PBEsol+DMFT run on Sc3CoAg2 (space group P4/mmm), +1.5% biaxial strain in the (001) plane finished: electronic heat capacity coefficient γ = 14.322 mJ/(mol K²)
PBEsol+DMFT run on tetragonal NbAu2Ag (space group P4/mmm) finished: electronic heat capacity coefficient γ = 6.436 mJ/(mol K²)